Compound & Functional & Total spin moment [μB/formula unit] \\
\hline
ε-Cu$_{15}$Si$_4$ & r2SCAN & 0.00 \\